corundum (aluminium oxide), substitutional Ca impurity at the Al site next to a substitutional Cl impurity at the O site
functional: PBE0
remark: Ca_Al–Cl_O(-2) has rearranged away from the named sites; the host may rearrange around Ca_Al–Cl_O(-2); at or just beyond a band edge in HSE06
(0/2−) thermodynamic transition level above the valence band edge: 8.55 eV
(0/2−) thermodynamic transition level below the conduction band edge: 0.31 eV

ZnAg2GeSe4 (space group I-4), substitutional F impurity at the Se site
functional: r2SCAN with HSE06 band edges
(+/−) thermodynamic transition level above the valence band edge: 0.95 eV
(+/−) thermodynamic transition level below the conduction band edge: 0.31 eV

m-hafnium dioxide, substitutional Ca impurity at the Hf site next to a substitutional Y impurity at the Hf site
functional: PBE0
remark: the host may rearrange around Ca_Hf–Y_Hf(0); the host may rearrange around Ca_Hf–Y_Hf(-1)
(0/−) thermodynamic transition level above the valence band edge: 1.16 eV

BeAg2GeSe4 (space group I-4), substitutional Li impurity at the Be site
functional: r2SCAN with HSE06 band edges
(0/−) thermodynamic transition level above the valence band edge: 0.07 eV
(0/−) thermodynamic transition level below the conduction band edge: 1.62 eV

InLi4AsO6 (space group C2), H at an interstitial site
functional: r2SCAN with HSE06 band edges
(+/−) thermodynamic transition level above the valence band edge: 3.68 eV
(+/−) thermodynamic transition level below the conduction band edge: 1.21 eV

hafnium zirconate (space group Pc), substitutional Sr impurity at the Hf site next to a substitutional Ta impurity at the Hf site, an ordered alloy
functional: PBE0
remark: the host may rearrange around Sr_Hf–Ta_Hf(+1)
(+/−) thermodynamic transition level above the valence band edge: 1.47 eV

HgAg4Ge2S7 (space group Cc), substitutional Al impurity at the Ge site, site 4a at 0.35 0.33 0.78
functional: r2SCAN with HSE06 band edges
(+/0) thermodynamic transition level above the valence band edge: 0.01 eV
(+/0) thermodynamic transition level below the conduction band edge: 1.61 eV
(0/−) thermodynamic transition level above the valence band edge: 0.09 eV
(0/−) thermodynamic transition level below the conduction band edge: 1.53 eV

indium(II) sulfide (space group Pnnm), H at an interstitial site
functional: r2SCAN with HSE06 band edges
(+/−) thermodynamic transition level above the valence band edge: 1.71 eV
(+/−) thermodynamic transition level below the conduction band edge: 0.49 eV

tetragonal silver indium disulfide, substitutional Tm impurity at the Ag site
functional: HSE06
remark: further charges may be stable; 4f levels left out
(2+/+) thermodynamic transition level above the valence band edge: 1.44 eV
(2+/+) thermodynamic transition level below the conduction band edge: 0.09 eV
(+/0) thermodynamic transition level above the valence band edge: 1.51 eV
(+/0) thermodynamic transition level below the conduction band edge: 0.02 eV

delafossite copper(I) gallium oxide (space group R-3m), Cu antisite on the Ga site
functional: HSE06
remark: further charges may be stable
(0/−) thermodynamic transition level above the valence band edge: 0.32 eV
(0/−) thermodynamic transition level below the conduction band edge: 2.13 eV

glassy Ga40O60, substitutional Pt impurity at the Ga site, mean over sites
functional: HSE06
remark: this method failed its lab check; a learned potential made the glass
(+/0) thermodynamic transition level above the valence band edge: 2.21 eV
(+/0) thermodynamic transition level below the conduction band edge: 1.54 eV
(0/−) thermodynamic transition level above the valence band edge: 2.58 eV
(0/−) thermodynamic transition level below the conduction band edge: 1.17 eV
(+/−) thermodynamic transition level above the valence band edge: 2.39 eV
(+/−) thermodynamic transition level below the conduction band edge: 1.35 eV

cinnabar (mercury(II) sulfide), substitutional F impurity at the S site
functional: HSE06
(+/−) thermodynamic transition level above the valence band edge: 1.51 eV
(+/−) thermodynamic transition level below the conduction band edge: 0.75 eV

diamond cubic elemental silicon, B at a substitutional site next to Cr at an interstitial site
functional: HSE06
(+/0) thermodynamic transition level above the valence band edge: 0.08 eV
(+/0) thermodynamic transition level below the conduction band edge: 1.06 eV

LuTlTe2 (space group R-3m), substitutional Fe impurity at the Lu site
functional: r2SCAN+rVV10 with HSE06 band edges
remark: further charges may be stable
(−/2−) thermodynamic transition level above the valence band edge: 0.62 eV
(−/2−) thermodynamic transition level below the conduction band edge: 0.34 eV

wurtzite aluminium nitride, substitutional Mo impurity at the Al site
functional: HSE06
(0/−) thermodynamic transition level above the valence band edge: 4.34 eV
(0/−) thermodynamic transition level below the conduction band edge: 1.26 eV

Ca2GeSiN4 (space group I-4), P on Si's site
functional: DD-RSH-CAM
(+/−) thermodynamic transition level above the valence band edge: 4.30 eV
(+/−) thermodynamic transition level below the conduction band edge: 1.26 eV
(−/2−) thermodynamic transition level above the valence band edge: 5.25 eV
(−/2−) thermodynamic transition level below the conduction band edge: 0.30 eV
(2−/3−) thermodynamic transition level above the valence band edge: 5.42 eV
(2−/3−) thermodynamic transition level below the conduction band edge: 0.14 eV

strontium magnesium molybdenum oxide (space group I4/m), Mo-site vacancy
functional: r2SCAN with HSE06 band edges
remark: further charges may be stable
(2−/6−) thermodynamic transition level above the valence band edge: 2.62 eV
(2−/6−) thermodynamic transition level below the conduction band edge: 0.93 eV

α-quartz germanium oxide, substitutional Al impurity at the Ge site next to a substitutional F impurity at the O site
functional: r2SCAN
(+/0) thermodynamic transition level above the valence band edge: 0.04 eV

Al7InN8 (space group Cm), Al-site vacancy, site 2a at 0.09 0 0.67
functional: r2SCAN with HSE06 band edges
(2−/3−) thermodynamic transition level above the valence band edge: 2.88 eV
(2−/3−) thermodynamic transition level below the conduction band edge: 1.66 eV

wurtzite beryllium monoxide, O-site vacancy
functional: r2SCAN
(2+/+) thermodynamic transition level above the valence band edge: 3.12 eV
(+/0) thermodynamic transition level above the valence band edge: 3.34 eV
(0/2−) thermodynamic transition level above the valence band edge: 7.66 eV

MgS (space group R3m), F on S's site, site 3a at 0 0 0.53
functional: r2SCAN with HSE06 band edges
(+/0) thermodynamic transition level above the valence band edge: 3.70 eV
(+/0) thermodynamic transition level below the conduction band edge: 0.83 eV
(0/−) thermodynamic transition level above the valence band edge: 3.98 eV
(0/−) thermodynamic transition level below the conduction band edge: 0.55 eV

ZnCu2SiTe2S2 (space group C2), H at an interstitial site
functional: r2SCAN with HSE06 band edges
(+/−) thermodynamic transition level above the valence band edge: 0.63 eV
(+/−) thermodynamic transition level below the conduction band edge: 1.15 eV

CuSrSbOSe2 (space group P21/m), H at an interstitial site
functional: r2SCAN with HSE06 band edges
remark: further charges may be stable
(+/−) thermodynamic transition level above the valence band edge: 1.24 eV
(+/−) thermodynamic transition level below the conduction band edge: 0.62 eV

zinc aluminate spinel (space group Fd-3m), substitutional N impurity at the O site
functional: r2SCAN with HSE06 band edges
(2+/+) thermodynamic transition level above the valence band edge: 0.59 eV
(2+/+) thermodynamic transition level below the conduction band edge: 5.39 eV
(+/0) thermodynamic transition level above the valence band edge: 1.25 eV
(+/0) thermodynamic transition level below the conduction band edge: 4.74 eV
(0/−) thermodynamic transition level above the valence band edge: 2.34 eV
(0/−) thermodynamic transition level below the conduction band edge: 3.64 eV